compound & space group & functional & result \\
\hline
Ca-La-Ni compound CaLaNi4 & P63mc & DFT-r2SCAN & unit-cell volume (Z = 2) 189.1 Å³; volume per atom 15.76 Å³ \\
Ta3Nb3Ga4 & Amm2 & DFT-r2SCAN & cell volume V (20 atoms) 331.7 Å³; volume per atom 16.59 Å³ \\